First-principles data

* Sr3Cu4Al2 [C2/m, #12], barium dopant on a strontium site (15-fold site), 1 in 9: HSE06 near-Fermi-level density of states (DOS, window half-width ≈ 0.4 eV) 0.417 states/eV per atom
* Ca2PtNiN [P4/mmm]: PBEsol near-Fermi-level density of states (DOS, window half-width ≈ 0.4 eV) 0.387 states/eV per atom
* Ti3Au3Zn3Al2Ga [P-1, #2], P-1 order with 56% unlike pairs: r2SCAN near-Fermi-level density of states (DOS, window half-width ≈ 0.4 eV) 0.550 states/eV per atom, relative energy taking the P-1 atomic ordering with 67% unlike-species pairs as zero -1.200 meV/atom
* LaPd [Pnma, #62], zirconium dopant on a lanthanum site, 25% Zr: M06-SX near-Fermi-level density of states (DOS, window half-width ≈ 0.4 eV) 0.561 states/eV per atom
* Y4Ir3Au [P4/mmm, #123], tantalum dopant on an yttrium site (13-fold site), 25% Ta: OFR2 near-Fermi-level density of states (DOS, window half-width ≈ 0.4 eV) 0.616 states/eV per atom
* Cr2MoVN4 [P3m1, #156], P3m1 order with 9% unlike pairs: r2SCAN near-Fermi-level density of states (DOS, window half-width ≈ 0.4 eV) 0.562 states/eV per atom, relative energy taking the P-6m2 atomic ordering with 18% unlike-species pairs as zero 35.93 meV/atom
* MgAg8Sn2 [C2/m, #12]: BEEF-vdW near-Fermi-level density of states (DOS, window half-width ≈ 0.4 eV) 0.279 states/eV per atom
* Nb2CoIr3 [C2/m]: HSE12s near-Fermi-level density of states (DOS, window half-width ≈ 0.4 eV) 0.633 states/eV per atom, degree of spin polarisation around E_F -7.04 %, largest local magnetic moment (spin contribution) 2.396 μ_B